DFT results

1. PSeBr in R3m: rev-vdW-DF2 m<sub>e</sub>* 0.41 mₑ